Simulation summary

K3RbPd2H4 in Amm2 by GGA-PBEsol → cell volume V 416.9 Å³, number of atoms in the cell 20
HfCuIn in P63mc by PET-OMat-S (machine-learned potential) → cell volume V 112.6 Å³, number of atoms in the cell 6
Zn2MoO5 in P-1 by r²SCAN → cell volume V (Z = 4) 400.6 Å³
AlLaZnIn2 in I-4m2 by GGA-PBEsol → cell volume V 230.2 Å³, number of atoms in the cell 10
Y3NpH8 in Pm-3m by MACE-MPA-0 (machine-learned potential) (remark: not the ground state) → cell volume V 144.1 Å³, number of formula units Z 1, volume per atom 12.01 Å³
Zn3VO5 in Pca2_1 by r2SCAN+U → cell volume V (72 atoms) 812.2 Å³
Li4Ba3Bi4 in Immm by r2SCAN+rVV10 → cell volume V (Z = 2) 662.2 Å³
Na3Mn2TaS6 in C2/m by r²SCAN → cell volume V (24 atoms) 465.4 Å³, volume per atom 19.39 Å³
CaGaAlTe4 in I222 by DFT-LDA → cell volume V 412.4 Å³, number of atoms in the cell 14
Sr3CdSb2O9 in P-3m1 by GGA-PBEsol → cell volume V (Z = 1) 206.1 Å³, volume per atom 13.74 Å³
catangasite (CTGS) by r2SCANh → cell volume V (Z = 1) 281.8 Å³
TlAgS in P2_1/m by r2SCAN+rVV10 → cell volume V (6 atoms) 146.3 Å³
MgHg4Zn2S7 in Imm2 by SG4 → cell volume V (Z = 2) 646.4 Å³, volume per atom 23.09 Å³
Rb2CuAuC4 in Pmmm by PET-OMat-S (machine-learned potential) → cell volume V (Z = 1) 214.8 Å³
kotulskite (palladium monotelluride) by r²SCAN → cell volume V (4 atoms) 87.03 Å³, volume per atom 21.76 Å³
Ga2V2O7 in C2/m by r²SCAN → cell volume V (22 atoms) 253.9 Å³, volume per atom 11.54 Å³
RbScO2 in P6_3/mmc by r2SCAN+rVV10 → cell volume V 115.6 Å³, number of formula units Z 2, volume per atom 14.45 Å³
Al5NAs4 in R3m by GGA-PBEsol → cell volume V (hexagonal axes) 607.3 Å³, number of atoms in the cell 30, volume per atom 20.24 Å³
Hf3ZrS8 in P2/m by SevenNet-0+D3(BJ) (machine-learned potential) → cell volume V 260.8 Å³, number of formula units Z 1
MgPbSSe in P-6m2 by PET-OMat-S (machine-learned potential) → cell volume V 191.7 Å³, number of formula units Z 2
FePtCu in Imm2 by r²SCAN → cell volume V (6 atoms) 78.76 Å³, volume per atom 13.13 Å³
Sr4SnTe4Se in R3m by HSE06+D3 → cell volume V (hexagonal axes) 995.4 Å³, number of formula units Z 3
Pt2Cu2Ga in R-3m by HISS → cell volume V (hexagonal axes) 208.3 Å³, number of formula units Z 3
Sr2AgAs in R-3m by GGA-PBEsol → cell volume V (hexagonal axes) 391.7 Å³, number of atoms in the cell 12